According to Eliashberg theory (on r2SCAN's linear response, with PBEsol's spin-orbit correction), TiTa3C2N2 (R-3m) (spin-orbit: if heavy) has a coherence length ξ of the defect-free superconductor from r2SCAN, with any correction for spin-orbit interaction of 15 nm, a relative spread of the superconducting gap over the Fermi surface (r2SCAN, with any SOC correction) of 27 % and a λ⟨ω²⟩ (r2SCAN, with any SOC correction) of 1291 meV².